## YScO3 [P63cm], (11-20) surface, ending in Sc3O6 over Y6O6
r2SCAN results
empty surface states below conduction bottom: 0.21 eV
tensile surface stress averaged over directions: 1.6 N/m

## m-HfO₂, F_O, reduced coordinates (0.43, 0.17, 0.66), position 4e
DD-RSH-CAM results
zero phonon line (hole capture at charge 0): 6.20 eV
relaxation energy (hole capture at charge 0): 1.07 eV
mean phonon energy (hole capture at charge 0): 65 meV
lower bound on the Huang Rhys factor (hole capture at charge 0): 16.4
classical barrier to nonradiative capture (hole capture at charge 0): 6.15 eV
emission peak if radiative (hole capture at charge 0): 5.13 eV

## SrYZn [I4/mmm]
PET-OMAD-S (machine-learned potential) results
formation energy: -0.1 eV/atom

## VWRuPt [Pmmm]
r2SCAN results
interband ε2 (3 eV): 25
interband ε2 (5 eV): 11

## Cs₂TeCl₆(110)/Y₂O₃(110) heterojunction
r2SCAN+rVV10 with HSE06 band edges results
valence offset (film less substrate): -0.722 eV
conduction offset (film less substrate): -3.21 eV

## Y2Ta4Co3C3 [C2/c]
r2SCAN results
magnetisation: 0.088 T
spin polarisation at Fermi level: 23 %

## Bi1 K1 O8 S2 [#155]
r2SCAN results
electron density of states mass: 13 m_e
effective density of conduction states at 300 K: 1.2e+21 per cm³
distance to the next conduction band: 0.00 eV
hole mass: 6.0 m_e
hole density of states mass: 14 m_e
effective density of valence states at 300 K: 1.3e+21 per cm³

## Ta6AgAu3 [Amm2]
SOGGA results
density of states within about 0.4 eV of the Fermi level: 0.582 states/eV per atom
energy of mixing from Ta3Au2 and Ta3Ag2 in the I4/mmm structure: -4.411 meV/atom

## As2 La1 Mg1 Ni2 [#164]
HSE06 results
elastic constant C33: 165.2 GPa
elastic constant C44: 56.43 GPa
Poisson's ratio (Hill average): 0.279
longitudinal speed of sound in a polycrystal: 5.189 km/s
transverse speed of sound in a polycrystal: 2.873 km/s
elastic Debye temperature: 369.3 K

## Ag1 Ba1 Se1 Te2 Y1 [#63], 600 K
r2SCAN+rVV10 results
frequency below which heat is carried in 100 nm grains (50%): 37 cm-1
frequency below which heat is carried in 100 nm grains (90%): 95 cm-1

## Au2TeS [Cm]
r2SCAN+rVV10 results
plasma frequency: 1.02 eV
rms Fermi velocity: 3.39 ×10⁵ m/s
resistivity times mean free path: 176 ×10⁻¹⁶ Ω m²
lowest plasma frequency: 0.51 eV
highest plasma frequency: 1.26 eV
resistivity times mean free path along best axis: 123 ×10⁻¹⁶ Ω m²

## Sc6PN2S3 [C2/m]
r2SCAN results
shear modulus: 89.5 GPa
Young's modulus: 216 GPa
Poisson ratio: 0.21
density: 3.74 g/cm³
hydrostatic bulk modulus: 123 GPa
universal anisotropy index: 0.14

## Ba3 Na1 O6 Os1 [#167]
r2SCAN results
formation energy: -2.4 eV/atom

## Al5 Ba4 [#194]
r2SCAN results
shear modulus: 22.4 GPa
Young's modulus: 53.6 GPa
Poisson ratio: 0.19
density: 3.94 g/cm³
hydrostatic bulk modulus: 29.3 GPa
universal anisotropy index: 0.17
measured: density = 3.88 g/cm³ (single crystal, measured density)

## Cl2 Hg1 O2 Pb1 Sr1 [#8]
MACE-MPA-0 (machine-learned potential) results
bulk modulus: 35 GPa

## Ni₂B/AlGaAs₂(110) stack
r2SCAN results
interface energy: 1.19 J/m²

## ordered Cd₀.₅Hg₀.₅S₀.₂₅Se₀.₇₅ [#156]
r2SCAN results
shear modulus (Hill average): 14.26 GPa
Young's modulus (Hill average): 39.24 GPa
elastic constant C11: 72.72 GPa
elastic constant C12: 45.54 GPa
elastic constant C13: 38.49 GPa

## Ca3Ga2Ge4O14 [C2]
r2SCAN results
strongest infrared line: 655 cm-1
strongest infrared line's intensity: 911 km/mol
total infrared intensity: 13956 km/mol
highest polar longitudinal frequency: 854 cm-1

## Al1 La4 Mg1 [#123]
PBEsol results
remark: without LO-TO splitting
highest zone-center phonon frequency: 210 cm-1

## Al4SiO8 [C2/m], (010) surface, ending in Al4SiO8 over Al4SiO8, from the bulk band edges
HSE06 results
surface electron affinity: 0.8 eV

## O2 Rb1 Sm1 [#166]
r2SCAN results
remark: 4f levels left out
energy above hull: 0.0 meV/atom
density: 6.12 g/cm³

## Cs2PdSe2 [Immm]
PBEsol results
remark: doubtful
mean electron effective mass: 0.94 m_e

## Co4 Si4 Ta1 Zr1 [#65], biaxially strained by +0.8% in the (001) plane
PET-MAD-S 1.6 (machine-learned potential) results
lowest optical phonon at the zone centre (negative if imaginary): 76.94 cm⁻¹

## Er1 Ga4 V2 [#139]
r2SCAN results
unscreened plasma energy of free electrons: 2.65 eV
least unscreened plasma energy over polarisations: 2.11 eV
lowest plasmon: 15.50 eV
sunlight absorbed by an opaque piece: 48 %
daylight through a 10 nm film: 18 %
width of hyperbolic range: 0.00 eV